First-principles data

Compound	Space group	Theory	Unit cell volume [Å³]	Number of atoms in the cell
V3Fe	Fm-3m	SevenNet-0 (machine-learned potential)	198.3	16